Simulation summary

Compound	Symmetry	Functional	Remark	Average nearest-neighbour interatomic distance [Å]
Cu6Ni	Fmmm	r2SCAN	doubtful: the cells may differ in a second way, such as a distortion that only some of them made, so their differences needn't come from the stated change	2.438